Computed values

Within PBE, the B-doped Ir Σ5(310) grain boundary is found to have a GB energy of 0.456 J/m2, a segregation energy of the least strongly bound solute atom of -1.62 eV and an excess volume per GB area ΔV/A of 0.557 Å.
the Σ5(210) symmetric tilt grain boundary of Al with segregated Mg and Ni was studied in PBE, where its GB energy equals 0.046 J/m2, its energy of segregation equals -0.539 eV per solute and its excess volume per GB area ΔV/A equals 1.15 Å.